r2SCAN meta-GGA predicts that CMo2Si2Sr in P4/mmm, no. 123 has a minimum optical phonon frequency ω_min at the Γ point (imaginary modes negative) of 139.0 1/cm.
PET-OMat-S (machine-learned potential) gives Pt8Re in I4/mmm, no. 139 a minimum optical phonon frequency ω_min at the Γ point (imaginary modes negative) of 82.98 1/cm.
PET-OMat-S+D3(BJ) (machine-learned potential) predicts that BaCsSb in P4/nmm, no. 129 has a minimum optical phonon frequency ω_min at the Γ point (imaginary modes negative) of 27.82 1/cm.
HSE06 hybrid DFT gives Na3NbS2Se2 in Fmm2, no. 42 a minimum optical phonon frequency ω_min at the Γ point (imaginary modes negative) of 47.27 1/cm.